Calculated properties

Bi14O16(SO2)(SO4)4 (space group C2, monoclinic) by r2SCAN shifted to the HSE06 gap+SOC -> principal refractive index at 589 nm (51° from a) 2.17, n (E ∥ b, λ = 589 nm) 2.36, n at 589 nm along the indicatrix axis 22° from the crystallographic c axis 2.38